First-principles data

We ran r²SCAN on MgLiFrI4 (space group I222, no. 23) and found that its formation energy is -1.43 eV/atom.

We ran r2SCAN+rVV10 on NbBr2F2 (space group Immm) and found that its formation energy is -2.19 eV/atom.

When V2CsP5O16 (space group Pc, no. 7) is calculated with r2SCAN+U, the formation energy is -2.54 eV/atom.

When Cs2LiGaF6 (space group P4/nmm) is calculated with r²SCAN, the formation energy is -3.03 eV/atom.

When Cu4K3S8 (space group Imm2, no. 44) is calculated with r²SCAN, the formation energy is -0.48 eV/atom.

We ran PBEsol on TiAl2Ru3 (space group P4/mmm) and found that its formation energy is -0.69 eV/atom.

When CoW4B3 (space group I4/mcm, no. 140) is calculated with r²SCAN, the formation energy is -0.32 eV/atom.

We ran PBE on AuNiGd (space group Imm2, no. 44) and found that its formation energy is -0.56 eV/atom.

We ran PBEsol on ZnCd2Ge (space group F-43m, no. 216) and found that its formation energy is 0.21 eV/atom.

When MgLaSiB3 (space group I4/mmm, no. 139) is calculated with r²SCAN, the formation energy is -0.56 eV/atom.

When palladium(II) selenide (PdSe) (space group R-3m, no. 166) is calculated with r2SCAN+rVV10, the formation energy is -0.20 eV/atom.

We ran PBEsol on CuCaP (space group P6_3/mmc, no. 194) and found that its formation energy is -0.90 eV/atom.

We ran PBE on GdRbCs2I6 (space group R3, no. 146) and found that its formation energy is -1.52 eV/atom.

We ran r²SCAN on Os3NaO9 (space group P4/mmm, no. 123) and found that its formation energy is -1.19 eV/atom.

We ran SevenNet-0 (machine-learned potential) on TaCuNiAl (space group P4mm) (remark: doubtful: it relaxed to a cell whose proportions differ from the given one's by over 8%) and found that its formation energy is -0.30 eV/atom.

When NbRbTeO6 (space group Imma, no. 74) is calculated with r²SCAN, the formation energy is -2.06 eV/atom.

When BaH2 (space group P63/mmc) is calculated with r2SCAN+rVV10, the formation energy is -0.65 eV/atom. When BaH2 (Pnma) is measured, the formation enthalpy is -40.9 kcal/mol (298 K).

We ran r2SCAN+rVV10 on TaO2Cl2 (space group P2/c, no. 13) and found that its formation energy is -2.18 eV/atom.

When Nb2BS2 (space group R-3m, no. 166) is calculated with r2SCAN+D3, the formation energy is -0.90 eV/atom.

We ran r2SCAN+rVV10 on InPdTh (space group P-62m, no. 189) and found that its formation energy is -0.81 eV/atom.

We ran r²SCAN on Cs2RbKO4 (space group P-6m2, no. 187) and found that its formation energy is -1.10 eV/atom.

We ran r2SCAN+rVV10 on copper aluminum disulfide (CuAlS2) (space group P-3m1, no. 164) and found that its formation energy is -0.81 eV/atom.

When GaAl4GeSb4 (space group I-4) is calculated with r²SCAN, the formation energy is -0.15 eV/atom.

We ran r²SCAN on TlLa3 (space group Pm-3m, no. 221) (non-spin-polarized) and found that its formation energy is -0.32 eV/atom.